ilmenite-type ZnGeO3 ((11-20) in-plane biaxial strain of +1.5%) was studied in HSE06, where its calculated Eg^dir equals 4.383 eV.
Within r2SCAN+D3(BJ), C6H12N2O8 (#2) (pressure: 4 GPa) (remark: doubtful) is found to have an electron band mass of 4.13 m0.
Within r2SCAN+rVV10 with HSE06 band edges, a V_{N} center in C10H16N2O7 (#1) (1a position, fractional coordinates 0.05, 0.52, 0.8, equilibrated with the crystal's decomposition phases) is found to have a formation energy for EF in the middle of the band gap of 1.33 eV.
Within r2SCAN+rVV10, a Ga2AsP(112) [zincblende (110)]/La2Si2O7(011) stack is found to have a work per unit area to separate the interface into two free surfaces of 0.79 J m-2, a closest atomic contact across the interface of 1.96 Å and an interface dipole potential step ΔV of 2.92 eV.